[r2SCAN+rVV10] InS (R3m), absolute temperature 300 K: median vg of heat-carrying phonons along the direction of lowest κ = 1.0 km s⁻¹, median lifetime of heat-carrying phonons along the direction of lowest thermal conductivity = 75 ps
[r²SCAN] CaLa2CSn (P4/mmm), neutral Sn vacancy, 30-atom cell: average outward breathing displacement of the defect's nearest neighbours = 0.082 angstrom, greatest distance moved by any host atom = 0.211 angstrom
[r2SCAN with HSE06 band edges] CuAlS2 (P-4m2), Mg on Al's site, in the growth that favours it most (remark: further charges may be stable): defect formation energy of the -1 charge state for EF at the valence band edge = 1.12 eV
[vdW-DF-cx] Li2NiIn (F-43m): N(E) within ~0.2 eV of EF = 0.480 states/eV per atom, average Fermi velocity = 6.617 10⁵ m/s, Hill-averaged shear modulus GH = 29.24 GPa, isotropic Young's modulus in the Voigt–Reuss–Hill (VRH) scheme = 75.86 GPa, c11 = 80.65 GPa, c12 = 53.13 GPa
[r²SCAN] V4SiSb2(110) surface (I4/mcm), half a plane of Sb termination above 2 V: Sb surface-atom displacement along the outward normal, referenced to the slab center = 0.04 angstrom
[r2SCAN+rVV10] Cu2ZnTe3 (Cc): average Bader volume of Cu = 16.3 Å³, average Bader volume of Zn = 16.7 Å³, average Bader volume of Te = 34.8 Å³
[PET-OMAD-S (machine-learned potential)] Cd2Hg2ZnS5 (R3m), (0001) in-plane biaxial strain of +1.5%, no out-of-plane cell relaxation: softest optical mode frequency at q = 0 (negative if unstable) = 21.58 cm⁻¹
[r²SCAN] WO3 (Pbcn), neutral W vacancy (V(W)), W-rich growth conditions: ΔM_net = 0.0 μB
[a model fitted to full electron-phonon transport (PBEsol, on bands fitted to HSE06's, with spin-orbit coupling)] wurtzite SiC, carriers: both: peak directionally averaged thermoelectric power factor for holes, predicted by a model fit to full matrix elements = 41 μW/(cm K²)
[r²SCAN] Cu3PS4 (I-42m): mean on-site force constant Φii of Cu = 68 N/m, mean on-site force constant Φii of P = 275 N/m, mean on-site force constant Φii of S = 164 N/m
[MACE-MPA-0 (machine-learned potential)] InAl4SbAs4 (Imm2): K0 = 66 GPa
[SevenNet-0 (machine-learned potential)] CaCu2Al (R3m): c44 = 15.41 GPa, Voigt-Reuss-Hill Poisson ratio ν_VRH = 0.318